Calculated properties

Within Boltzmann equation in r²SCAN+U, Ba2Ca3Cu4HgO10 (P4/mmm) (remark: without scattering by spins) is found to have a ratio of the lattice thermal conductivity in r2SCAN+U at 300 K in the best direction to that in the worst of 2.8, a lattice thermal conductivity in r2SCAN+U at 300 K in the worst direction of 1.67 W/(m K) and a mean lattice thermal conductivity at 300 K by the Boltzmann equation in r2SCAN+U of 3.68 W/(m K).